Computed values

| Crystal | Symmetry | Case | Theory | Remark | Result |
|---|---|---|---|---|---|
| RbAgCl2 | P4/nmm | - | LDA | without LO-TO splitting | maximum zone-center phonon frequency (no LO-TO splitting) 265 cm⁻¹ |
| Zn₂LiNaK₂Se₄ | C222, #21 | - | HSE06 | - | calculated bandgap energy 2.51 eV |
| rhombohedral Fe₁₇Gd₂ | - | - | r2SCAN | - | DOS at the Fermi level 0.47 per eV per atom |
| Ni₂Fe₂Mn₃ | Imm2, #44 | under 20 GPa pressure | PBEsol+DMFT | - | calculated bandgap energy 0.00 eV |